Computed values

[DFT-r2SCAN] ordered CsHg0.5Zn1.5F6 (C2/m): unsigned on-site spin magnetic moment (Hg, w/ SOC) = 0.31 μB
[r2SCAN+rVV10] Np2H2I3Cl (P3m1): unsigned on-site spin magnetic moment (Np, w/ SOC) = 3.26 μB, net spin moment μ_S from a spin-orbit calculation = 7.76 μB per formula unit
[DFT-r2SCAN] Hf2TiFe (Imm2): unsigned on-site spin magnetic moment (Ti, w/ SOC) = 0.28 μB, unsigned on-site spin magnetic moment (Fe, w/ SOC) = 1.29 μB
[DFT-r2SCAN] Mn2Pd7Au3 (Fmmm): unsigned on-site spin magnetic moment (Mn, w/ SOC) = 4.26 μB
[r2SCAN+U+rVV10] Cs2SnVCl6 (Fm-3m): unsigned on-site spin magnetic moment (V, w/ SOC) = 2.50 μB
[r2SCAN+rVV10] AgSnCl6 (C2/m): unsigned on-site spin magnetic moment (Ag, w/ SOC) = 0.36 μB
[r2SCAN+U] HgMn4Cl8 (C2/m): unsigned on-site spin magnetic moment (Mn, w/ SOC) = 4.50 μB
[r2SCAN+U] Li2Ni2PtO6 (C2/m): unsigned on-site spin magnetic moment (Ni, w/ SOC) = 1.02 μB
[DFT-r2SCAN] NiPd12Bi3 (P4/mmm): unsigned on-site spin magnetic moment (Ni, w/ SOC) = 1.17 μB
[DFT-r2SCAN] MoMnIr2 (P4/mmm): unsigned on-site spin magnetic moment (Mo, w/ SOC) = 0.88 μB, unsigned on-site spin magnetic moment (Mn, w/ SOC) = 2.96 μB, unsigned on-site spin magnetic moment (Ir, w/ SOC) = 0.20 μB, net spin moment μ_S from a spin-orbit calculation = 1.47 μB per formula unit
[DFT-r2SCAN] BaCuIrO5 (P-1): unsigned on-site spin magnetic moment (Cu, w/ SOC) = 0.36 μB, net spin moment μ_S from a spin-orbit calculation = 0.42 μB per formula unit
[r2SCAN+rVV10] CrTeBr (P3m1): unsigned on-site spin magnetic moment (Cr, w/ SOC) = 3.16 μB, unsigned on-site spin magnetic moment (Te, w/ SOC) = 0.23 μB, net spin moment μ_S from a spin-orbit calculation = 3.01 μB per formula unit
[r2SCAN+U] NaNpSnBr6 (P-31c): unsigned on-site spin magnetic moment (Np, w/ SOC) = 3.64 μB, net spin moment μ_S from a spin-orbit calculation = 3.88 μB per formula unit
[DFT-r2SCAN] Hf3Mn2Fe7 (R-3m): unsigned on-site spin magnetic moment (Mn, w/ SOC) = 3.08 μB, unsigned on-site spin magnetic moment (Fe, w/ SOC) = 2.39 μB
[r2SCAN+rVV10] Pu2PCl2 (R-3m): unsigned on-site spin magnetic moment (Pu, w/ SOC) = 4.66 μB
[DFT-r2SCAN] CsPu3F10 (Cm): unsigned on-site spin magnetic moment (Pu, w/ SOC) = 4.24 μB